[DFT (r2SCAN)] Ga₂Zn₂Pd₂Mg (#166): Vzz(Ga) = 9.83 ×10²¹ V/m², EFG asymmetry parameter η at the Ga site = 0.00, Ga NQCC (absolute value) = 40.6 MHz, highest Ga NQR frequency = 20.3 MHz
[r2SCAN with spin–orbit coupling] Zn₂MgO₃ (#164), holes: S (600 K, doping 1e+18 cm⁻³) = 864 μV/K, S (600 K, doping 1e+19 cm⁻³) = 666 μV/K, S (600 K, doping 1e+20 cm⁻³) = 468 μV/K, S (600 K, doping 1e+21 cm⁻³) = 280 μV/K
[r2SCAN with spin–orbit coupling] Au₂BaGeSe₂S₂ (#5) (remark: The undoped crystal's own electrons and holes change the coefficient by 10 μV/K or more up to 10¹⁸ per cm³ at 900 K, and the second set's often at heavier doping and lower temperature too. Those values hang on the gap, and on giving electrons and holes the same relaxation time. r2SCAN usually makes a gap too narrow. HSE06 gives these bands a gap of 1.38 eV): intrinsic conductivity per unit relaxation time (σ/τ) at T = 600 K = 0.00051 ×10¹⁸ per Ω m s, intrinsic conductivity per unit relaxation time (σ/τ) at T = 900 K = 0.019 ×10¹⁸ per Ω m s
[DFT (r2SCAN)] Cr₂ErTlO₈ (#164): Vzz(Tl) = -10.2 ×10²¹ V/m², EFG asymmetry parameter η at the Tl site = 0.00, Vzz(Cr) = -0.65 ×10²¹ V/m², EFG asymmetry parameter η at the Cr site = 0.00, Cr NQCC (absolute value) = 2.35 MHz, highest Cr NQR frequency = 1.18 MHz
[DFT (PBEsol)] ordered Mg₀.₂Zn₀.₈Se₀.₆Te₀.₄ (#8), biaxial ε∥ = -2%, (001) plane (remark: doubtful): static dielectric constant κ = 10
[r2SCAN+U] AgMnP₂O₈ (#12) (remark: without LO-TO splitting): top zone-centre optical mode = 1143 cm^-1
[DFT (r2SCAN)] In₄Pt₄Ba₃ (#71): wavelength of the reflectance dip = 500 nm, reflectivity at the bottom of the spectral dip = 40 %
[r2SCAN with HSE06 band edges] NiGa deposited on InGaAs₂(110) (remark: this method failed a lab check: a barrier's change between two contacts on one III–V crystal; this method failed a lab check: a barrier's change between two nitrides or other such compounds on Si or Ge): ΦBn = -0.108 eV, ΦBp = 0.627 eV